Calculated properties

When Ca3YAg4 in P4/mmm is calculated with r2SCAN, the second-order elastic constant C11 is 64.1 GPa, the second-order elastic constant C12 is 38.4 GPa, the second-order elastic constant C13 is 34.4 GPa, the second-order elastic constant C33 is 65.2 GPa, the second-order elastic constant C44 is 18.9 GPa and the second-order elastic constant C66 is 22.8 GPa.
We ran r2SCAN on Al6P3AsSb2 in P3m1 and found that its conduction-band effective mass is 0.36 m0.
When C16H11BrO in Pc is calculated with r2SCAN, the r²SCAN energy gap without spin-orbit interaction is 2.16 eV.
When Ce2PaO6 in P-3m1 is calculated with r2SCAN, the reflectance (λ = 450 nm) is 19 %, the reflectance (λ = 550 nm) is 17 %, the reflectance (λ = 633 nm) is 17 % and the reflectance (λ = 650 nm) is 16 %.
When Li2CdGeS4 in I-42m is calculated with PBEsol, the density is 3.244 g cm⁻³, the mean nearest-neighbour distance is 2.313 Å, the lattice constant a is 5.492 Å and the mean distance between the lithium site and the 4 closest atoms is 2.400 Å.
We ran PET-OMAD-S (machine-learned potential) on Nb2PtAl3 in Cmmm (+2% biaxial strain in the (001) plane) and found that its elastic strain energy is 8.542 meV/atom and its mean in-plane stress σ_∥ (positive = tensile) is 4.351 GPa.
We ran r²SCAN+rVV10 on RbBi2Cl7 in Cmmm and found that its V/N is 31.6 A^3/atom.
We ran r²SCAN + spin-orbit coupling on Cs2SnP2 in Ibam and found that its bandgap (r2SCAN, SOC included) is 1.61 eV.
We ran r2SCAN on BaPtP in P-6m2 and found that its L* is 80, its CIELAB a* is -7, its CIELAB b* is 20 and its CIELAB chroma is 22.
We ran HSE06 + spin-orbit coupling on electrons in Ca6Te5Se in C2/m and found that its Seebeck coefficient (1e+18 cm⁻³ doping, 900 K) is -621 μV/K, its Seebeck coefficient (1e+19 cm⁻³ doping, 900 K) is -423 μV/K, its Seebeck coefficient (1e+20 cm⁻³ doping, 900 K) is -230 μV/K and its Seebeck coefficient (1e+21 cm⁻³ doping, 900 K) is -75 μV/K.
We ran r2SCAN on Pd7In in I4/mmm and found that its absorptive part of the interband relative permittivity at 3 eV is 10 and its absorptive part of the interband relative permittivity at 5 eV is 5.3.
We ran r2SCAN on CaCuAlSi2 in I-4m2 and found that its Bader partial charge averaged over Ca sites is 1.37 e, its Bader partial charge averaged over Cu sites is -0.29 e, its Bader partial charge averaged over Al sites is 1.83 e and its Bader partial charge averaged over Si sites is -1.46 e.
When Y2Ni2Cu in C2/c is calculated with r2SCAN, the unscreened plasma energy of the conduction electrons is 2.91 eV, the lowest principal unscreened plasma frequency is 2.44 eV, the lowest plasmon energy is 13.00 eV, the negative of the ratio of the real to the imaginary part of the permittivity at 633 nm is 0.13, the fraction of incident sunlight absorbed by an opaque specimen is 39 % and the daylight transmittance of a 10 nm film is 23 %.
When ScNb5C5 in C2/m is calculated with r2SCAN, the DOS at the Fermi level is 0.33 per eV per atom.
We ran r2SCAN on MnMoN2 in Pbcm and found that its average phonon frequency of the Mn atoms is 178 cm-1, its average phonon frequency of the Mo atoms is 286 cm-1 and its average phonon frequency of the N atoms is 526 cm-1.
When Ba2CaAmO6 in P21/c is calculated with r2SCAN, the O 2p electron count per atom (filled states) is 4.9 and the centre of gravity of the occupied O 2p states with respect to the top of the valence band is -2.23 eV.
When ZrTiCuAu3 in Imm2 is calculated with PBEsol+DMFT, the largest screened d-shell local moment in the paramagnetic phase is 0.713 μB, the largest equal-time local magnetic moment of any d shell is 1.742 μB and the quasiparticle mass enhancement is 1.662.
We ran r2SCAN on YB12 in Fm-3m (remark: without LO-TO splitting) and found that its maximum zone-center phonon frequency (no LO-TO splitting) is 1048 cm-1.
When Hf2TiC3 in P-3m1 is calculated with r2SCAN, the L* is 72, the CIELAB a* is 1, the CIELAB b* is 5 and the CIELAB chroma is 5.
When a (112)-oriented surface of Sc2Ni3Pt3 in Pmmm (outermost layer Sc2Ni3Pt3, subsurface Sc2Ni3Pt3) is calculated with r2SCAN, the local moment on the nickel atoms nearest the surface is 0.64 μB.
We ran r2SCAN on Ca3Au3Al in C2/m and found that its absorptive part of the interband relative permittivity at 3 eV is 5.6 and its absorptive part of the interband relative permittivity at 5 eV is 4.9.
We ran r²SCAN with HSE06 band edges on As replacing Te in RhGeTe in Pbca (in the growth that favours it most) and found that its defect formation energy with E_F halfway between the VBM and CBM is 0.66 eV.
We ran r²SCAN+rVV10 on Rb2USnSe4 in P2/m and found that its largest on-site spin moment (sphere-integrated) is 2.02 μB.
When La2Mg4FePt in Amm2 is calculated with r2SCAN, the DOS at the Fermi level is 0.50 per eV per atom.
When Zr2Ir in Pnma is calculated with r2SCAN, the L* is 75, the CIELAB a* is 1, the CIELAB b* is 4 and the CIELAB chroma is 4.
We ran r2SCAN on MgPd2Zn2 in C2/m and found that its plasma energy is 6.40 eV, its root mean square (RMS) electron velocity on the Fermi surface is 10.1 ×10⁵ m/s, its ρ_0 × λ is 12.5 ×10⁻¹⁶ Ω m², its minimum unscreened plasma frequency is 5.09 eV, its maximum plasma frequency is 7.04 eV and its ρλ product along the best axis is 10.7 ×10⁻¹⁶ Ω m².
We ran HSE06 on Ca2SiGeO6 in Fm-3m (on the lattice of Sr2SiGeO6) and found that its calculated E_gap is 3.11 eV.
We ran HSE06 on Cu2Ga3 in P-3m1 (+2.25% uniaxial strain along [0001], other dimensions held) and found that its lowest optical phonon frequency at Γ (imaginary shown as negative) is 81.98 cm-1.
We ran r²SCAN with HSE06 band edges on N replacing O in alpha-dibismuth trimolybdenum dodecaoxide (site 4e at 0.38 0.21 0.43) (remark: further charges may be stable) and found that its ZPL energy for electron capture by the 0 charge state is 2.47 eV, its reorganisation energy λ for electron capture by a centre of charge 0 is 1.07 eV, its avg. phonon energy (e⁻ capture at q = 0) is 54 meV, its Huang–Rhys factor S (lower bound, electron capture, q = 0) is 20.1, its classical energy barrier to non-radiative electron capture by the defect in charge state 0 is 0.45 eV and its peak emission energy E_em for electron capture at charge 0 (if radiative) is 1.40 eV.
We ran r2SCAN on L12 Cu3Zn and found that its bulk modulus is 149 GPa.
When RuPO4 in Cmcm is calculated with r2SCAN, the distance to the convex hull is 35 meV/atom, the cohesive energy per atom is 5.23 eV per atom and the density is 4.97 g cm⁻³.
We ran r²SCAN+rVV10 on SrMo6Se6 in P-3 and found that its magnetic moment per atom is 0.00 Bohr magnetons per atom.